compound  symmetry  method  result
monoclinic Sr-Ag-In compound Sr3Ag4In7  No. 12  r²SCAN  shortest Ag–In distance 2.83 Å; shortest Sr–Ag distance 3.37 Å
monoclinic Ra2CaPuO6 (radium calcium plutonium oxide)  No. 12  r2SCAN+U  shortest Pu–O distance 2.07 Å; shortest Ca–O distance 2.32 Å; shortest Ra–O distance 2.87 Å